compound, symmetry, case, method, median free path (heat carriers) [nm], median speed (heat carriers) [km/s], median lifetime (heat carriers) [ps]
DyGaO3, Pnma, at 300 K, r2SCAN, 59, 3.0, 16
Gd2Si2O7, P21/c, at 600 K, r2SCAN, 10, 2.8, 3.4